Simulation summary

When InGa4 in I4/mmm is calculated with r²SCAN, the unscreened Drude plasma energy is 7.06 eV, the lowest of the three principal unscreened plasma energies is 5.31 eV, the energy of the lowest plasmon mode is 13.07 eV, the plasmonic quality factor −ε1/ε2 at 633 nm is 0.70, the solar energy absorption of an opaque layer is 22 % and the luminous transmittance T_lum for a 10 nm thin film is 8 %.
When CsPdH3 in P63/mmc is calculated with r²SCAN, the unscreened Drude plasma energy is 1.78 eV, the lowest of the three principal unscreened plasma energies is 0.31 eV, the energy of the lowest plasmon mode is 3.12 eV, the width Δ(ħω) of the transparency band above the plasmon is 0.78 eV and the solar energy absorption of an opaque layer is 62 %.
When Co3PdAl4 in P4/mmm is calculated with r²SCAN, the unscreened Drude plasma energy is 4.21 eV, the energy of the lowest plasmon mode is 19.22 eV, the solar energy absorption of an opaque layer is 46 %, the luminous transmittance T_lum for a 10 nm thin film is 36 % and the average interband ε₂ between 800 and 2500 nm is 25.
We ran r²SCAN on LaRh2Bi2 in P21/m and found that its unscreened Drude plasma energy is 3.50 eV, its lowest of the three principal unscreened plasma energies is 2.59 eV, its energy of the lowest plasmon mode is 11.57 eV, its solar energy absorption of an opaque layer is 45 %, its luminous transmittance T_lum for a 10 nm thin film is 34 % and its spectral width of the hyperbolic regime is 0.00 eV.